With r2SCAN, we obtain for tetragonal Cs₂ZnF₅ (P4/mmm, tetragonal) a volume per atom of 21 Å3/atom.